Calculated properties

Crystal & Symmetry & Case & Functional & Result \\
\hline
MgCdIn4S8 & R3m & - & r2SCAN & energy above hull 10 meV/atom; cohesive energy 3.49 eV/atom; density 4.44 g/cm³ \\
NbPdSi & Pnma & -1% uniaxial strain along [100] & HSE06 & volume 14.9 Å³ per atom \\
BaCu2SnS4 & P3121 & - & HSE06 & lattice thermal conductivity in its best direction at 300 K by the Boltzmann equation in HSE06 1.57 W/(m K) \\
C14H9IN2 & P-1 & - & r2SCAN+rVV10 & calculated least direct gap with spin-orbit coupling 2.17 eV \\